First-principles data

formula; symmetry; functional; remark; magnetic moment [μB per formula unit]
rhombohedral CuVMo3S8; R3m; DFT-r2SCAN; -; 2.02
Al2CS; I-42d; DFT-r2SCAN; -; 0.00
hexagonal BeHfSe2; P6_3mc; r2SCAN+rVV10; -; 0.00
Mn3Pd; Pm-3n; DFT-r2SCAN; -; 0.00
rhombohedral MnFeO3; R3; DFT-HSE06; -; 4.0
triclinic C18H12Cl2MnN6; P-1; r2SCAN+rVV10; -; 0.00
NiMn2Se4; Fd-3m; DFT-PBE; doubtful; 5.82
hexagonal Lu(OH)3; -; DFT-r2SCAN; -; 0.00